crystal; space group; system; functional; remark; net magnetic moment μ [μB per atom]; measured
LuO6RuSr2 double perovskite; -; -; r²SCAN; -; 0.00; -
Br4F2K2Re; C2/m; -; r2SCAN+rVV10; -; 0.00; -
PSr4Ta; P4/nmm; -; r²SCAN; -; 0.00; -
NaPO3; P-1; -; r2SCAN0; -; 0.00; -
Ca2FeTaO6; P21/c; -; r2SCAN+U; -; 0.00; -
CFeHf3; Cmcm; -; r²SCAN; -; 0.00; -
hexagonal MnO3Y; P6_3cm; -; B3LYP; -; 0.27; MnO3Y (hexagonal, P63cm): saturation moment per atom = 0.04 μB (in a saturating field, average per Mn over oxygen-deficient strained film on Al2O3 with coexisting ferromagnetic and antiferromagnetic regions, SQUID magnetometry)
BCo14Y2; P4_2/mnm; -; r²SCAN; -; 1.27; saturation moment per atom = 1.08 μB (295 K)
ScHfZn4; F-43m; -; r²SCAN; -; 0.30; -
BrCl6Rb2U; P1; -; r2SCAN+U; -; 0.10; -
AsMnNaO4; Pnma; -; r2SCAN+U; -; 0.00; -
Cl8LiO4ScU2; C2; -; r2SCAN+rVV10; -; 0.00; -
BiFSn2; P3m1; -; r2SCAN+rVV10; -; 0.00; -
ordered MnGeS0.5Te1.5; R3m; -; HSE06; not the ground state; 1.25; -
Fe9Mn3O16; Pm; -; r2SCAN+U; -; 0.75; -
Ba3TaNbCrO9; P3m1; -; r²SCAN; -; 0.13; -
Co3Pt; Pmm2; -; r²SCAN; -; 1.51; -
Cu2Mn3S4; Cc; -; r²SCAN; -; 0.00; -
Fe7GaN2; P4/mmm; -; SCAN; -; 1.73; -
BCu2GaSe4; I-4; -; r²SCAN; -; 0.00; -
Mo15S19; P6_3/m; -; r²SCAN; -; 0.03; -
Cu4O4V; P-1; -; r2SCAN+U; -; 0.00; -
Rb2Mn3O4; C2/c; -; r²SCAN; -; 0.00; -
As2Ba3Se6; R3c; -; r2SCAN+rVV10; -; 0.00; -
CoGeIrMn; F-43m; pressure: 12 GPa; v2-sregTM; -; 1.25; -
GaGe3Pr3; Imm2; -; r²SCAN; 4f moments left out; 0.00; -
Ba2CuZnO2Se2; P3m1; -; r²SCAN; -; 0.10; -
Cl6CsKNb; P-31c; -; r2SCAN+rVV10; -; 0.11; -
CsCuAsO4; C2/m; -; r2SCAN+U; -; 0.00; -
ordered Hg0.125Cd0.875Te; F-43m; -; r2SCAN+rVV10; -; 0.00; -
Ba2NiO6W; Fm-3m; -; vdW-DF-cx; in its own antiferromagnetic order; 0.00; -
BaGa2GePd; I4mm; -; r²SCAN; -; 0.00; -